Calculated properties

| compound | symmetry | case | method | remark | result |
|---|---|---|---|---|---|
| Ag<sub>2</sub>Hg<sub>2</sub>I<sub>3</sub> | C2/m, monoclinic | - | r2SCAN+rVV10 | - | visible light transmittance of a 10 nm film 76 %; energy width ΔE of the hyperbolic window 0.89 eV; average interband ε₂ between 800 and 2500 nm 1.5 |
| CaCu5-type SrCu<sub>5</sub> | P6/mmm, hexagonal | - | r²SCAN | - | u<sub>rms</sub> of Sr along c at 298 K 0.108 Å; rms vibrational amplitude of strontium in a direction perpendicular to c at 298 K 0.092 Å; u<sub>rms</sub> of Cu along c at 298 K 0.084 Å; rms vibrational amplitude of copper in a direction perpendicular to c at 298 K 0.100 Å |
| Ag<sub>2</sub>ZnAl<sub>3</sub> | P6<sub>3</sub>/mmc, hexagonal | - | r²SCAN | - | mean Bader charge on silver atoms -0.77 e; mean Bader charge on zinc atoms -0.71 e; mean Bader charge on aluminum atoms 0.75 e |
| UB<sub>2</sub>C | R-3m, rhombohedral | - | r²SCAN | - | average interband ε₂ between 800 and 2500 nm 32 |
| Cu2ZnSnTe3Se | Cm | holes | r2SCAN with spin–orbit coupling | The undoped crystal's own electrons and holes change the coefficient by 10 μV/K or more up to 10²⁰ per cm³ at 300 K, up to 10²⁰ at 600 K and up to 10²⁰ at 900 K, and the second set's often at heavier doping and lower temperature too. Those values, of which some even have their sign reversed, hang on the overlap, and on giving electrons and holes the same relaxation time. r2SCAN can close a real gap. HSE06 gives these bands a gap of 0.27 eV | thermopower at 300 K for a doping level of 1e+18 cm⁻³ 6 μV/K; thermopower at 300 K for a doping level of 1e+19 cm⁻³ 14 μV/K; thermopower at 300 K for a doping level of 1e+20 cm⁻³ 54 μV/K; thermopower at 300 K for a doping level of 1e+21 cm⁻³ 41 μV/K |
| CdCoPu<sub>2</sub>O<sub>8</sub> | Cmmm, orthorhombic | - | r2SCAN+U | - | magnitude of m<sub>s</sub>(Co) with SOC 2.58 μ_B; magnitude of m<sub>s</sub>(Pu) with SOC 1.81 μ_B |
| Ti<sub>6</sub>Sn<sub>2</sub>P | P-62m, hexagonal | - | r²SCAN | - | Ti 3d electron count per atom (filled states) 3.0; barycentre of the filled part of the Ti 3d band referenced to the Fermi energy -1.50 eV; Sn 5s electron count per atom (filled states) 1.4; barycentre of the filled part of the Sn 5s band referenced to the Fermi energy -8.15 eV; Sn 5p electron count per atom (filled states) 3.2; barycentre of the filled part of the Sn 5p band referenced to the Fermi energy -2.91 eV |
| LiAg2Al3O6 | C2/m | - | MACE-MPA-0 (machine-learned potential) | - | lowest zone-centre optic mode frequency (negative when imaginary) 103.2 cm⁻¹ |
| Li4NiMoO6 | C2 | - | HSE06 | - | largest absolute integrated magnetization in any Ni atomic sphere 1.68 μ_B |
| HgZn<sub>2</sub>SeTe<sub>2</sub> | C222, orthorhombic | - | optB88-vdW | - | electronic DOS in a window of about ±0.4 eV centered on the Fermi energy 0.055 states/eV per atom |
| a-Se<sub>0.85</sub>Si<sub>0.15</sub> | - | - | r2SCAN+rVV10 | a learned potential made the glass | harmonic specific heat at 100 K 0.228 kJ/(kg K); harmonic specific heat at 150 K 0.272 kJ/(kg K); harmonic specific heat at 200 K 0.298 kJ/(kg K); harmonic specific heat at 250 K 0.313 kJ/(kg K); harmonic specific heat at 300 K 0.323 kJ/(kg K); harmonic specific heat at 400 K 0.334 kJ/(kg K) |
| CaLiAuAl | Cmc21 | on the lattice of CaMgAuAl | optB88-vdW | - | electronic DOS in a window of about ±0.2 eV centered on the Fermi energy 0.469 states/eV per atom |
| Mn2FeCo | Amm2 | +0.5% biaxial strain in the (001) plane | r²SCAN | - | a-axis length 3.862 Å; lattice parameter b 2.434 Å; unit cell dimension c 17.43 Å; density 9.107 g/cm^3; average nearest-neighbour interatomic distance 2.336 Å; shortest Co nearest-neighbour distance 2.311 Å |
| As<sub>2</sub>SeS<sub>2</sub> | P2<sub>1</sub>/c, monoclinic | at T = 300 K | r2SCAN+rVV10 | - | lattice contribution to the thermal conductivity parallel to a 0.84 W/(m·K); lattice thermal conductivity along the b axis 1.3 W/(m·K); c-axis phonon thermal conductivity k<sub>ph</sub> 2.3 W/(m·K) |
| Zr<sub>4</sub>InO<sub>2</sub>S | P-6m2, hexagonal | - | PBEsol | - | lowest zone-centre optic mode frequency (negative when imaginary) 67.02 cm⁻¹ |
| La<sub>2</sub>NiFeO<sub>6</sub> | C2/m, monoclinic | - | r2SCAN+U | - | ω<sub>p</sub> 2.45 eV; Fermi velocity v<sub>F</sub> (rms) 4.80 ×10⁵ m/s; ρλ 41.4 ×10⁻¹⁶ Ω m²; minimum plasma frequency 2.30 eV; Drude plasma energy (maximum over directions) 2.62 eV; ρλ product along the best axis 37.8 ×10⁻¹⁶ Ω m² |